Computed values

Within r²SCAN, SrPt3In3 [Pmmn] is found to have an electronic DOS at the Fermi energy of 0.46 per eV per atom.
Within r²SCAN, AgMnOTe [P4/nmm] is found to have an electronic DOS at the Fermi energy of 0.22 per eV per atom.
Within r²SCAN, Lu13Ni6In [R-3m] is found to have an electronic DOS at the Fermi energy of 0.93 per eV per atom.
Within r²SCAN, Ni2Pt [Cmcm] is found to have an electronic DOS at the Fermi energy of 1.16 per eV per atom.
Within r²SCAN, HfPt6In [P4/mmm] is found to have an electronic DOS at the Fermi energy of 0.51 per eV per atom.
EuNi5As3 [Cmcm] was studied in r²SCAN, where its electronic DOS at the Fermi energy equals 0.56 per eV per atom.
Y2RhGa3 [P63/mmc] was studied in r²SCAN, where its electronic DOS at the Fermi energy equals 0.47 per eV per atom.
VNi2Al3 [P4/mmm] was studied in r²SCAN, where its electronic DOS at the Fermi energy equals 0.33 per eV per atom.
Within r²SCAN, HfMn4Pt15 [P4/mmm] is found to have an electronic DOS at the Fermi energy of 0.69 per eV per atom.
YZrFe4Si4 [P4/mmm] was studied in r²SCAN, where its electronic DOS at the Fermi energy equals 0.34 per eV per atom.
SrLa2Te3 [P-3m1] was studied in r2SCAN+rVV10, where its electronic DOS at the Fermi energy equals 0.44 per eV per atom.
Within r2SCAN+rVV10, Ru2I5Cl [Amm2] is found to have an electronic DOS at the Fermi energy of 0.13 per eV per atom.
Sr4YS5 [I4/m] was studied in r2SCAN+rVV10, where its electronic DOS at the Fermi energy equals 0.24 per eV per atom.
Within r²SCAN, BaCoNiAs2 [I-4m2] is found to have an electronic DOS at the Fermi energy of 0.64 per eV per atom.
CoGe4 [P3121] was studied in r²SCAN, where its electronic DOS at the Fermi energy equals 0.22 per eV per atom.
Within r²SCAN, La2YSi2 [P4/mbm] is found to have an electronic DOS at the Fermi energy of 0.62 per eV per atom.
Au5Si [P1] was studied in r²SCAN, where its electronic DOS at the Fermi energy equals 0.23 per eV per atom.
Within r²SCAN, La6Cu2C [P21/c] is found to have an electronic DOS at the Fermi energy of 0.86 per eV per atom.
LaAgSn2 [P4/nmm] was studied in r²SCAN, where its electronic DOS at the Fermi energy equals 0.47 per eV per atom.
Within r²SCAN, Sc2CuAl [Amm2] is found to have an electronic DOS at the Fermi energy of 0.72 per eV per atom.
PdCu9Au2 [P4/mmm] was studied in r²SCAN, where its electronic DOS at the Fermi energy equals 0.22 per eV per atom.
Within r²SCAN, Hf4Ti2C3S3 [C2/c] is found to have an electronic DOS at the Fermi energy of 0.19 per eV per atom.
Within r²SCAN, Fe6CoPt12 [R-3] is found to have an electronic DOS at the Fermi energy of 0.69 per eV per atom.
LaRhIrAl5 [Imm2] was studied in r²SCAN, where its electronic DOS at the Fermi energy equals 0.42 per eV per atom.